DFT results

Task: estimate the DFT (r2SCAN) result for Pb4MnSe2Te3 in I4mm (remark: not the ground state).
Answer: conventional cell volume (20 atoms) 621.6 Å³

Task: estimate the DFT-PBE result for Mg5CuO6 in C2/m.
Answer: unit cell volume (Z = 2) 231.3 Å³

Q: What does rev-vdW-DF2 give for trigonal ZrMo2Se8 in No. 164?
A: The volume of the unit cell (11 atoms) is 311.5 Å³.

Task: estimate the DFT (r2SCAN) result for cubic Ni4Si7C in No. 215.
Answer: unit cell volume (Z = 1) 149.4 Å³ and volume per atom 12.45 Å³

Task: estimate the DFT-PBE result for hexagonal TaAgS2 in No. 186.
Answer: unit cell volume 146.7 Å³ and number of formula units Z 2

Task: estimate the DFT (r2SCAN) result for triclinic Ba5Ru9O28 in No. 1.
Answer: unit cell volume 651.4 Å³, number of atoms in the cell 42 and volume per atom 15.51 Å³

Q: What does hybrid DFT (HSE06) give for tetragonal Ag2MgSiO4 in No. 121?
A: The volume of the conventional unit cell is 207.9 Å³ and the number of atoms in the cell is 16.

Q: What does PBE+D3(BJ) give for trigonal ZrSnS4 in No. 164?
A: The volume of the conventional unit cell (Z = 1) is 133.0 Å³.

Q: What does DFT-PBE give for tetragonal Sr2PbSnO6 in No. 123?
A: The unit cell volume (10 atoms) is 151.1 Å³.

Task: estimate the r²SCAN+rVV10 result for cubic Bi12NbO20 in No. 197.
Answer: volume of the unit cell (66 atoms) 1069 Å³

Task: estimate the PBEsol, at 300 K with vibrations, on the crystal relaxed again in that result for fcc elemental lead.
Answer: unit cell volume (4 atoms) 122.8 Å³ and volume per atom 30.71 Å³

Q: What does r²SCAN+rVV10 give for triclinic SmB6O8[B(OH)3](OH)5 in No. 2?
A: The cell volume V (Z = 2) is 570.2 Å³.

Task: estimate the r²SCAN+D3(BJ) result for monoclinic TiNbS4 in No. 10.
Answer: conventional cell volume 114.5 Å³ and number of formula units Z 1

Task: estimate the DFT (r2SCAN) result for cubic HfCoSn in No. 216.
Answer: unit cell volume 227.4 Å³ and number of atoms in the cell 12

Task: estimate the DFT (r2SCAN) result for cubic DyRuGa3 in No. 221.
Answer: unit cell volume 258.9 Å³ and number of formula units Z 3

Task: estimate the r²SCAN+rVV10 result for triclinic Cr4SeS5 in No. 1.
Answer: volume of the conventional unit cell (10 atoms) 173.8 Å³

Task: estimate the MACE-MPA-0 (machine-learned potential) result for orthorhombic cobalt monosilicide in No. 62.
Answer: unit cell volume (Z = 4) 92.66 Å³

Q: What does DFT (r2SCAN) give for orthorhombic Cs2RbTaS2Se2 in No. 35?
A: The unit cell volume is 1216 Å³ and the number of formula units Z is 4.

Task: estimate the DFT (r2SCAN) result for CaSrTi2O6 in P4/mmm.
Answer: conventional cell volume 117.3 Å³, number of formula units Z 1 and volume per atom 11.73 Å³

Task: estimate the DFT (LDA) result for 8H-carborundum in No. 186.
Answer: volume of the unit cell 163.9 Å³, number of formula units Z 8 and volume per atom 10.24 Å³

Task: estimate the PET-OMat-S (machine-learned potential) result for Y2Ir2Cu in Immm.
Answer: volume of the unit cell 197.5 Å³ and number of formula units Z 2

Task: estimate the DFT-PBEsol result for tetragonal ScAl4N5 in No. 87.
Answer: unit cell volume 178.7 Å³ and number of formula units Z 2

Task: estimate the DFT (r2SCAN) result for monoclinic nickel monogermanide in No. 12.
Answer: cell volume V 108.3 Å³ and number of formula units Z 4

Q: What does DFT (r2SCAN) give for orthorhombic Sr2LuCu4O8 in No. 65?
A: The unit-cell volume (30 atoms) is 375.0 Å³ and the volume per atom is 12.50 Å³.

Task: estimate the PBEsol+D3(BJ) result for AuInTe2 in I-42d.
Answer: volume of the unit cell 503.7 Å³ and number of formula units Z 4

Q: What does rev-vdW-DF2 give for SiNBr in Pbca?
A: The volume of the conventional unit cell is 458.2 Å³ and the number of atoms in the cell is 24.

Q: What does r²SCAN+rVV10 give for orthorhombic Co2WSiGe in No. 63?
A: The unit cell volume is 251.8 Å³, the number of formula units Z is 4 and the volume per atom is 12.59 Å³.

Q: What does DFT (r2SCAN) give for hexagonal CaPd3Si2 in No. 191?
A: The volume of the conventional unit cell is 102.4 Å³, the number of formula units Z is 1 and the volume per atom is 17.07 Å³.

Q: What does DFT-PBEsol give for InBiS2 in P-6m2?
A: The cell volume (4 atoms) is 111.4 Å³.

Task: estimate the hybrid DFT (HSE06) result for orthorhombic tricopper germanide.
Answer: unit cell volume 102.0 Å³ and number of formula units Z 2

Task: estimate the DFT (r2SCAN) result for Ti2VW in F-43m.
Answer: volume of the conventional unit cell 251.8 Å³ and number of formula units Z 4

Q: What does DFT-PBE give for monoclinic BaPO3 in No. 14?
A: The unit cell volume (Z = 4) is 359.0 Å³.